First-principles data

C7Sn (P3m1) was studied in GFN1-xTB (tight binding), where its cell volume V equals 59.76 Å³, its number of atoms in the cell equals 8 and its volume per atom equals 7.470 Å³.
Hg2STe (P3m1, trigonal) was studied in DFT-LDA, where its cell volume V equals 116.0 Å³, its number of formula units Z equals 1 and its volume per atom equals 28.99 Å³.
Li2GaAlO4 (I-4, tetragonal) was studied in GGA-PBEsol, where its cell volume V equals 167.2 Å³ and its number of formula units Z equals 2.
Within BEEF-vdW, CaPd3 (Pm-3m, cubic) is found to have a cell volume V (4 atoms) of 72.56 Å³.
Within r²SCAN, KPt4B4 (I4/m, tetragonal) is found to have a cell volume V of 248.6 Å³ and a number of formula units Z of 2.
LaAuGa (P6_3/mmc, hexagonal) was studied in GGA-PBEsol, where its cell volume V (6 atoms) equals 136.6 Å³ and its volume per atom equals 22.76 Å³.
Within MACE-MPA-0 (machine-learned potential), wurtzite gallium(III) arsenide (P6_3mc, hexagonal) is found to have a cell volume V of 94.81 Å³ and a number of formula units Z of 2.
Within r²SCAN, MoIr7 (Fm-3m, cubic) is found to have a cell volume V (32 atoms) of 457.9 Å³.
Ga2AlTe3 (C2/m) was studied in r²SCAN+rVV10, where its cell volume V (Z = 4) equals 741.1 Å³.
Within r²SCAN, Ni8Ir2Ga (C2/m, monoclinic) is found to have a cell volume V (Z = 2) of 253.2 Å³.
Within GGA-PBEsol, Ca2LiZn3Al4 (P-4m2, tetragonal) is found to have a cell volume V of 192.3 Å³ and a number of atoms in the cell of 10.
BaSm2Ti4O12 (Pm) was studied in PBE+D3, where its cell volume V (171 atoms) equals 2090 Å³.
HgZnSeTe (R3m) was studied in MACE-MPA-0 (machine-learned potential), where its cell volume V (hexagonal axes) equals 363.0 Å³ and its number of atoms in the cell equals 12.
Within r²SCAN, MgSn3Se3Te (Pmm2) is found to have a cell volume V of 218.2 Å³ and a number of atoms in the cell of 8.
β-lutetium orthoborate was studied in r²SCAN+U, where its cell volume V (hexagonal axes) equals 337.8 Å³ and its number of formula units Z equals 6.
Ti5NiN (Cmcm, orthorhombic) was studied in r²SCAN, where its cell volume V (28 atoms) equals 402.1 Å³ and its volume per atom equals 14.36 Å³.